Within r²SCAN, Ni6Cu5Sb (#10) is found to have an energy above hull of 61 meV/atom, a cohesive energy of 4.14 eV/atom, a states at Fermi level of 0.50 per eV per atom, an unenhanced Sommerfeld coefficient of 14.0 mJ/(mol K²), a density of 9.47 g/cm³ and a formation energy with spin-orbit coupling of 0.020 eV/atom.
Within r²SCAN, Sc4Mg3In2 (P-3m1) is found to have an energy above hull of 45 meV/atom, a cohesive energy of 3.17 eV/atom, a states at Fermi level of 0.47 per eV per atom, an unenhanced Sommerfeld coefficient of 9.99 mJ/(mol K²) and a density of 3.88 g/cm³.
EuLuPd2 (#123) was studied in r²SCAN, where its energy above hull equals 6 meV/atom, its cohesive energy equals 4.50 eV/atom, its states at Fermi level equals 0.56 per eV per atom, its unenhanced Sommerfeld coefficient equals 5.32 mJ/(mol K²) and its density equals 10.31 g/cm³.
Within r²SCAN, YRuGe (#139) is found to have an energy above hull of 0.0 meV/atom, a cohesive energy of 5.57 eV/atom, a states at Fermi level of 0.38 per eV per atom, an unenhanced Sommerfeld coefficient of 2.64 mJ/(mol K²) and a density of 7.34 g/cm³.